First-principles data

| Compound | Symmetry | Case | Method | Remark | CBM depth below vacuum [eV] |
|---|---|---|---|---|---|
| NdCuW2O8 | P-1 | (-111) surface, ending in O over O and O, from the bulk band edges | DFT-r2SCAN | 4f levels left out | 3.9 |